Within DFT (LDA), cubic AlMn3 in Fm-3m (remark: not the ground state) is found to have a total magnetic moment per atom of 0.69 μB/atom.
orthorhombic AlB2Cr2 in Cmmm was studied in DFT (r2SCAN), where its total magnetic moment per atom equals 0.00 μB/atom.
Within hybrid DFT (HSE06), orthorhombic CsO5TaTi in Pnma is found to have a total magnetic moment per atom of 0.00 μB/atom.
orthorhombic Co2Ga9La3 in Immm was studied in DFT (r2SCAN), where its total magnetic moment per atom equals 0.00 μB/atom.
Within DFT (r2SCAN), La3Os2O10 in C2/m is found to have a total magnetic moment per atom of 0.00 μB/atom.
Within r²SCAN+U, tetragonal MoO4Rh in I41md is found to have a total magnetic moment per atom of 0.00 μB/atom.
Within DFT-PBEsol, a thin (10-10)-oriented layer of Cu4Ge2Mn3 (with a thickness of about 12 Å, orientation given in the ordered crystal's own axes) is found to have a total magnetic moment per atom of 1.08 μB/atom.
orthorhombic FeO3Sr2 in Immm was studied in DFT (r2SCAN), where its total magnetic moment per atom equals 0.00 μB/atom.
Bi4MnS7 in C2/m was studied in DFT (r2SCAN), where its total magnetic moment per atom equals 0.00 μB/atom.
Within r²SCAN+rVV10, cubic Cl6Fr2Ir in Fm-3m is found to have a total magnetic moment per atom of 0.00 μB/atom.
Within r²SCAN+rVV10, orthorhombic Ba5O4 in Immm is found to have a total magnetic moment per atom of 0.00 μB/atom.
monoclinic Ge2O7V2 in C2/c was studied in r²SCAN+U, where its total magnetic moment per atom equals 0.00 μB/atom.